Computed values

| Crystal | Symmetry | Theory | Spin magnetic moment of Mn [μ_B] | measured |
|---|---|---|---|---|
| pyrite-type MnSe2 | Pa-3 | SCAN | 4.33 | ordered moment 5 μB (pyrite, for Mn) |